First-principles data

| Crystal | Space group | System | Functional | Remark | Result |
|---|---|---|---|---|---|
| aragonite-type praseodymium borate | - | O_{i} | r2SCAN with HSE06 band edges | further charges may be stable | zero phonon line (electron capture at charge 0) 3.65 eV; relaxation energy (electron capture at charge 0) 3.81 eV |
| Cs2RbGaSb2 | No. 72 | - | r2SCAN+rVV10 | - | energy above hull 16 meV/atom; cohesive energy 2.40 eV/atom; density 4.38 g/cm³; formation energy with spin-orbit coupling -0.564 eV/atom |
| C14H18Cl2N2 | C2 | - | r2SCAN+rVV10 | - | electrons per atom (filled shells, C 2p) 2.8; band centre from the valence band top (filled shells, C 2p) -4.37 eV; electrons per atom (filled shells, H 1s) 0.6; band centre from the valence band top (filled shells, H 1s) -5.63 eV; electrons per atom (filled shells, N 2p) 3.9; band centre from the valence band top (filled shells, N 2p) -7.63 eV |
| PtTeCl2 | - | neutral Te_{Pt} in a sheet, 32-atom supercell | WC | - | electron affinity 5.05 eV |
| ordered PtSe1.5Te0.5 | No. 6 | - | r2SCAN+D3(BJ) | - | theoretical band gap 0.00 eV |
| Fe4Co4PtNi | No. 38 | - | PBEsol | - | magnetic moment 1.73 μB/atom |
| K3Bi3NpS8 | R-3m | - | r2SCAN+rVV10 | - | energy above hull 2 meV/atom; cohesive energy 3.79 eV/atom; density 4.83 g/cm³; formation energy with spin-orbit coupling -1.056 eV/atom |
| LaYCN2O2 | No. 156 | pressure: 20 GPa | LDA | - | volume 12.9 Å³/atom |
| Hf4Bi3 | No. 220 | - | r²SCAN | - | elastic constant (C11) 195 GPa; elastic constant (C12) 51.7 GPa; elastic constant (C44) 42.3 GPa |
| Sr2ZnP2 | No. 36 | P_{i} | r2SCAN+rVV10 with HSE06 band edges | further charges may be stable | zero phonon line (electron capture at charge +1) 0.77 eV; relaxation energy (electron capture at charge +1) 0.71 eV; mean phonon energy (electron capture at charge +1) 17 meV; lower bound on the Huang Rhys factor (electron capture at charge +1) 41.7; classical barrier to nonradiative capture (electron capture at charge +1) 0.00 eV |
| Zn2CdHgSe4 | No. 121 | - | rev-vdW-DF2 | - | formation energy -0.52 eV/atom |
| PdPtIn2 | No. 123 | - | r²SCAN | - | field gradient Vzz (Pd) 1.01 ×10²¹ V/m²; field gradient's asymmetry (Pd) 0.00; quadrupole coupling size (Pd) 16.1 MHz; highest NQR line (Pd) 4.82 MHz; field gradient Vzz (In) 2.13 ×10²¹ V/m²; field gradient's asymmetry (In) 0.76 |
| CaAuSn | No. 62 | - | r²SCAN | - | mean Bader charge (Ca) 1.42 e; mean Bader charge (Au) -1.23 e; mean Bader charge (Sn) -0.19 e |
| SrCdMn2F8 | Cmmm | - | r2SCAN+U | - | field gradient Vzz (Sr) 4.39 ×10²¹ V/m²; field gradient's asymmetry (Sr) 0.17; quadrupole coupling size (Sr) 32.4 MHz; highest NQR line (Sr) 5.39 MHz; field gradient Vzz (Cd) 0.96 ×10²¹ V/m²; field gradient's asymmetry (Cd) 0.61 |
| La2Pd2GeAs | P-6m2 | - | r²SCAN | - | volume 22.8 Å³/atom |
| Ca2CuAl3 | No. 194 | - | r²SCAN | - | field gradient Vzz (Ca) 0.63 ×10²¹ V/m²; field gradient's asymmetry (Ca) 0.00; quadrupole coupling size (Ca) 0.623 MHz; highest NQR line (Ca) 0.134 MHz; field gradient Vzz (Cu) 1.08 ×10²¹ V/m²; field gradient's asymmetry (Cu) 0.00 |
| TlScSiSeS3 | No. 4 | - | r²SCAN | - | bulk modulus 30 GPa |
| ZrTi2O | Cmmm | - | r²SCAN | - | shear modulus 98 GPa; Young's modulus 242 GPa |
| LaGa3(BO3)4 | No. 155 | holes | r2SCAN+SOC | The holes are so heavy that they may hop rather than move in bands, which the calculation assumes | highest power factor over relaxation time (300 K) 14 ×10¹⁰ W/(m K² s); highest power factor over relaxation time (600 K) 15 ×10¹⁰ W/(m K² s); highest power factor over relaxation time (900 K) 13 ×10¹⁰ W/(m K² s) |
| Hf4IrAu | No. 123 | - | HSE06 | - | volume 19.7 Å³/atom |
| Zr3BiTe | No. 11 | - | r2SCAN+rVV10 | - | reflectance (450 nm) 43 %; reflectance (550 nm) 45 %; reflectance (633 nm) 49 %; reflectance (650 nm) 50 % |
| MgHg2Se3 | No. 44 | Ni_{Mg} | r2SCAN+rVV10 with HSE06 band edges | - | zero phonon line (electron capture at charge +1) 0.82 eV; relaxation energy (electron capture at charge +1) 0.27 eV; mean phonon energy (electron capture at charge +1) 18 meV; lower bound on the Huang Rhys factor (electron capture at charge +1) 14.7; classical barrier to nonradiative capture (electron capture at charge +1) 0.29 eV; emission peak if radiative (electron capture at charge +1) 0.55 eV |
| InUI6 | No. 12 | - | r2SCAN+rVV10 | - | states at the Fermi level 0.29 per eV per atom |
| Hf6CN2 | No. 162 | - | r2SCAN+SOC | - | formation energy -1.17 eV/atom |
| NaAlTe2 | No. 166 | - | MACE-MPA-0 (machine-learned potential) | - | bulk modulus 30 GPa |
| ordered CsGe0.25Si0.75 | No. 218 | - | HSE06 | - | theoretical least direct gap 2.12 eV; theoretical band gap with spin-orbit coupling 2.12 eV |
| Ba2Hf7O16 | R-3 | at 300 K | r²SCAN | - | lattice thermal conductivity within one 100 nm grain (a) 3.0 W/(m K); lattice thermal conductivity within one 100 nm grain (b) 3.0 W/(m K); lattice thermal conductivity within one 100 nm grain (c) 3.8 W/(m K) |
| Ag2GeSe2S | Cmc21 | holes | r2SCAN+SOC | The undoped crystal's own electrons and holes change the coefficient by 10 μV/K or more up to 10¹⁸ per cm³ at 600 K and up to 10¹⁹ at 900 K, and the second set's often at heavier doping and lower temperature too. Those values, of which some even have their sign reversed, hang on the gap, and on giving electrons and holes the same relaxation time. r2SCAN usually makes a gap too narrow. HSE06 gives these bands a gap of 1.05 eV | Seebeck coefficient at 300 K (doping 1e+18 per cm³) 526 μV/K; Seebeck coefficient at 300 K (doping 1e+19 per cm³) 329 μV/K; Seebeck coefficient at 300 K (doping 1e+20 per cm³) 144 μV/K; Seebeck coefficient at 300 K (doping 1e+21 per cm³) 51 μV/K |
| ScZrPd4Ga2 | No. 187 | - | r²SCAN | - | colour CIELAB (L*) 69; colour CIELAB (a*) -2; colour CIELAB (b*) -10; colour CIELAB (C*) 10 |
| Pd5Al6(110) surface | No. 12 | 11.0-Å-thick slab | PET-MAD-S 1.6 (machine-learned potential) | - | surface energy 1.65 J/m2 |
| Ni85W15 glass (at.%) | - | - | r²SCAN | a learned potential made the glass | density 11.300 g/cm³; formation energy 0.122 eV/atom |
| ScPd9Zn2 | No. 123 | - | r²SCAN | - | nearest neighbours (Pd–Zn) 2.71 Å; nearest neighbours (Pd–Pd) 2.73 Å; nearest neighbours (Sc–Pd) 2.76 Å |